Calculated properties

Calculations on Mg2Zn11 (Pm-3, cubic) with DFT (r2SCAN) yield a states at the Fermi level of 0.20 per eV per atom.